Calculated properties

orthorhombic FeCoPt$_{2}$ [No. 65] by r²SCAN -> total magnetic moment 6.10 μB per formula unit
triclinic Cd$_{2}$CuP$_{2}$O$_{8}$ [No. 2] by PBEsol (remark: other calculations of this phase find no net moment) -> total magnetic moment 1.00 μB per formula unit